formula; space group; theory; width of the hyperbolic region [eV]; mean interband ε″ (800–2500 nm)
La₂TiPd₃Ge₄; P4̄m2, tetragonal; DFT (r2SCAN); 0.00; 28
Y4Se3; R-3m; r2SCAN+rVV10; 0.00; 42
NiPd₂Pt; P4/mmm, tetragonal; DFT (r2SCAN); 0.00; 47
Au6InSn; I4/mmm; DFT (r2SCAN); 0.00; 33
TlCu₄S₃; P4/mmm, tetragonal; DFT (r2SCAN); 0.27; 3.0
Y₆SbTe₃Se₂; C2/m, monoclinic; r2SCAN+rVV10; 0.27; 17
ZrTi; Amm2, orthorhombic; DFT (r2SCAN); 0.00; 56
Sc₃Ag₂Ga₄; C2/m, monoclinic; DFT (r2SCAN); 0.00; 32
Sm₂Ni₂In; Cmmm, orthorhombic; DFT (r2SCAN); 0.00; 37
zirconium diphosphide; I4/mcm, tetragonal; DFT (r2SCAN); 0.00; 7.0
Ca₃Pd₂Au₄; C2/m, monoclinic; DFT (r2SCAN); 0.00; 29
Sc₂TiIr₃; P4/mmm, tetragonal; DFT (r2SCAN); 0.00; 28
Pd₆SnSb₂; P6̄2m, hexagonal; DFT (r2SCAN); 0.00; 37
Zr₄C₂Bi; R3̄m, rhombohedral; DFT (r2SCAN); 0.00; 40
Ni2SnGe; Pbcm; DFT (r2SCAN); 0.11; 28
Zn₅Ge; Cmmm, orthorhombic; DFT (r2SCAN); 0.00; 63
Ru₂TaAl; P4/mmm, tetragonal; DFT (r2SCAN); 0.00; 18
CaRh₆Ge₃Sb; P6̄m2, hexagonal; DFT (r2SCAN); 0.00; 32
La2Cu2Ga; Cmmm; DFT (r2SCAN); 0.00; 43
LaRuIn; C2/m, monoclinic; DFT (r2SCAN); 0.00; 42
MgTi2Ga2; P4/mbm; DFT (r2SCAN); 0.00; 38
Li₄MgPt₂Zn; P4̄m2, tetragonal; DFT (r2SCAN); 0.00; 38
LaNi2In3; P6/mmm; DFT (r2SCAN); 0.00; 41
Y2Zn3Ga2; C2/m; DFT (r2SCAN); 0.00; 29